Y$_{2}$TaPd$_{9}$ (space group P4/mmm, No. 123) by r2SCAN meta-GGA => work of adhesion to MgO(001) by r2SCAN 0.98 J/m²